First-principles data

Ni₇Ge (space group Fm3̄m) was studied in DFT (r2SCAN), where its shear modulus G equals 95 GPa and its Young's modulus equals 247 GPa.
Ni4ZnAl (space group C2/m) was studied in DFT (r2SCAN), where its shear modulus G equals 65.4 GPa, its Young's modulus equals 176 GPa, its Poisson's ratio σ equals 0.34, its density ρ equals 8.06 g cm⁻³, its bulk modulus B equals 188 GPa and its universal anisotropy equals 3.2.
Rb2Pt3USe6 (space group Fmmm) was studied in r2SCAN+rVV10, where its shear modulus G equals 11.7 GPa, its Young's modulus equals 30.7 GPa, its Poisson's ratio σ equals 0.32, its density ρ equals 7.47 g cm⁻³, its bulk modulus B equals 24.4 GPa and its universal anisotropy equals 1.2.
CaVO₂ (space group Fd3̄m) was studied in r2SCAN+U, where its shear modulus G equals 97 GPa and its Young's modulus equals 238 GPa.
Within DFT (r2SCAN), Y₆Pd₅Cu (space group Cmmm) is found to have a shear modulus G of 33.3 GPa, a Young's modulus of 89.2 GPa, a Poisson's ratio σ of 0.34, a density ρ of 7.33 g cm⁻³, a bulk modulus B of 92.4 GPa and a universal anisotropy of 0.03.
monocalcium aluminate (CaAl₂O₄) (space group Cmcm) was studied in DFT (r2SCAN), where its shear modulus G equals 122 GPa and its Young's modulus equals 304 GPa.
C₁₄H₂₈N₂O₁₂Zn (space group P1̄) was studied in r2SCAN+rVV10, where its shear modulus G equals 9.5 GPa, its Young's modulus equals 24.9 GPa, its Poisson's ratio σ equals 0.31, its density ρ equals 1.68 g cm⁻³, its bulk modulus B equals 18.2 GPa and its universal anisotropy equals 6.7.
Within DFT (r2SCAN), MgPdSn₃ (space group C2/m) is found to have a shear modulus G of 22.0 GPa, a Young's modulus of 59.2 GPa, a Poisson's ratio σ of 0.35, a density ρ of 6.82 g cm⁻³, a bulk modulus B of 64.6 GPa and a universal anisotropy of 1.0.
Within r2SCAN+rVV10, Sb₈Te₉ (space group R3̄m) is found to have a shear modulus G of 21 GPa and a Young's modulus of 51.7 GPa.
Within r2SCAN+rVV10, CaIn₄SnS₈ (space group R3m) is found to have a shear modulus G of 9.8 GPa, a Young's modulus of 27.9 GPa, a Poisson's ratio σ of 0.43, a density ρ of 4.20 g cm⁻³, a bulk modulus B of 63.4 GPa and a universal anisotropy of 3.6.
Within DFT (r2SCAN), Pt₂AlCrO₈ (space group Immm) is found to have a shear modulus G of 110 GPa, a Young's modulus of 287 GPa, a Poisson's ratio σ of 0.31, a density ρ of 8.27 g cm⁻³, a bulk modulus B of 249 GPa and a universal anisotropy of 3.1.
calcium zirconate (CaZrO₃) (space group Pbam) was studied in DFT (r2SCAN), where its shear modulus G equals 90.0 GPa, its Young's modulus equals 228 GPa, its Poisson's ratio σ equals 0.27, its density ρ equals 4.55 g cm⁻³, its bulk modulus B equals 162 GPa and its universal anisotropy equals 0.08. Measurements on CaZrO3 (GdFeO3-type perovskite, Pnma) find a bulk modulus of 154 GPa (isothermal, from high-pressure compression). Measurements on CaZrO3 (Pnma) find a Young's modulus of 180 GPa (ceramic). Measurements on CaZrO3 (perovskite type, Pnma) find a density of 4.621 g/cm³ (X-ray cell volume).
Within r2SCAN+rVV10, MnSbS2Br (space group C2/m) is found to have a shear modulus G of 26.9 GPa, a Young's modulus of 66.6 GPa, a Poisson's ratio σ of 0.24, a density ρ of 4.67 g cm⁻³, a bulk modulus B of 40.6 GPa and a universal anisotropy of 0.36.
Within DFT (r2SCAN), Y₂Ru₂Al (space group Immm) is found to have a shear modulus G of 33.7 GPa, a Young's modulus of 92.0 GPa, a Poisson's ratio σ of 0.36, a density ρ of 6.75 g cm⁻³, a bulk modulus B of 111 GPa and a universal anisotropy of 0.92.
Within DFT (r2SCAN), tetragonal Heusler Rh₂FeSb is found to have a shear modulus G of 72.3 GPa, a Young's modulus of 193 GPa, a Poisson's ratio σ of 0.34, a density ρ of 10.7 g cm⁻³, a bulk modulus B of 196 GPa and a universal anisotropy of 0.17.
Within DFT (r2SCAN), Sc₄Ni₃Ru (space group P4/mmm) is found to have a shear modulus G of 52 GPa and a Young's modulus of 137 GPa.